Calculated properties

ordered Hf0.5Zr0.5O2 (space group Pc, #7), Sc_Hf-Ta_Hf pair, ordered arrangement of the alloy atoms | DFT-HSE06 (remark: some electrons of Sc_Hf–Ta_Hf(-4) may be the host's own) | metastable (4-/3-) transition level above the valence band: 5.12 eV | metastable (4-/3-) transition level below the conduction band: 0.46 eV